Simulation summary

cubic Pt7Zn in No. 225 | r2SCAN meta-GGA | average Bader volume per Pt atom 15.8 Å^3 | average Bader volume per Zn atom 9.9 Å^3